{"compound": "TiTa2CN2", "space_group": "No. 156", "method": "PBEsol+DMFT", "linear specific heat coefficient γ [mJ/(mol K²)]": 13.116}
{"compound": "intermetallic Co3PtCu4", "space_group": "No. 10", "method": "PBEsol+DMFT", "linear specific heat coefficient γ [mJ/(mol K²)]": 163.36}
{"compound": "BaYPdNiO5", "space_group": "No. 99", "system": "pressurized to 5 GPa", "method": "PBEsol+DMFT", "linear specific heat coefficient γ [mJ/(mol K²)]": 15.066}
{"compound": "HfZr2CoNi2Al3", "space_group": "Amm2", "system": "+2% biaxial strain in the (001) plane, other dimensions held", "method": "PBEsol+DMFT", "linear specific heat coefficient γ [mJ/(mol K²)]": 16.542}
{"compound": "Au5NiSb (gold nickel antimonide)", "space_group": "No. 123", "method": "PBEsol+DMFT", "linear specific heat coefficient γ [mJ/(mol K²)]": 14.035}
{"compound": "ZrNbNiP (zirconium niobium nickel phosphide)", "space_group": "No. 11", "system": "(010) surface plane, t_film = 3.6 Å", "method": "PBEsol+DMFT", "linear specific heat coefficient γ [mJ/(mol K²)]": 8.412}
{"compound": "PtNi2Si2", "space_group": "P4/mbm", "method": "PBEsol+DMFT", "linear specific heat coefficient γ [mJ/(mol K²)]": 2.155}
{"compound": "CoRuP2", "space_group": "P21/m", "method": "PBEsol+DMFT", "linear specific heat coefficient γ [mJ/(mol K²)]": 2.816}
{"compound": "CV2", "space_group": "No. 164", "system": "shear strain of +3.6% between the [0001] and [1-100] directions", "experimental value": "unstrained VC0.5 (alloy, orthorhombic, Pbcn): Sommerfeld coefficient 2.27 mJ/(mol K²)", "method": "PBEsol+DMFT", "linear specific heat coefficient γ [mJ/(mol K²)]": 4.392}
{"compound": "intermetallic LaNi4Al2", "space_group": "No. 139", "method": "PBEsol+DMFT", "linear specific heat coefficient γ [mJ/(mol K²)]": 14.392}
{"compound": "intermetallic Ti5Pb", "space_group": "No. 65", "system": "+1% (001) biaxial strain", "method": "PBEsol+DMFT", "linear specific heat coefficient γ [mJ/(mol K²)]": 20.142}
{"compound": "intermetallic Rh3CuAl2", "space_group": "No. 123", "method": "PBEsol+DMFT", "linear specific heat coefficient γ [mJ/(mol K²)]": 7.458}